{"formula": "C14H9BrN4O", "sg": "C2/m, no. 12", "xc": "r2SCAN+rVV10", "energy above the convex hull [meV/atom]": 325, "atomization energy per atom [eV atom⁻¹]": 5.23, "ρ [g cm⁻³]": 1.76}
{"formula": "Sc2Pt", "sg": "Pnma, no. 62", "xc": "r2SCAN", "Drude plasma frequency [eV]": 2.15, "root-mean-square Fermi velocity [×10⁵ m/s]": 1.91, "ρ_0λ product [×10⁻¹⁶ Ω m²]": 21.7, "minimum plasma energy ħω_p [eV]": 1.62, "largest principal value of ω_p [eV]": 2.50, "ρλ product along the best axis [×10⁻¹⁶ Ω m²]": 16.5}
{"formula": "In3GaP3Sb", "sg": "R3m, no. 160", "case": "[1-100] axis strained uniaxially by +3%", "xc": "PET-OMat-S (machine-learned potential)", "remark": "without LO-TO splitting", "maximum zone-center phonon frequency (no LO-TO splitting) [cm-1]": 329}
{"formula": "In2AlTe4", "sg": "I-42m", "case": "Bi substituting for In, 1 in 8", "xc": "r2SCAN", "remark": "doubtful: it relaxed to a cell whose proportions differ from the given one's by over 8%", "substitutional energy [eV]": 0.88}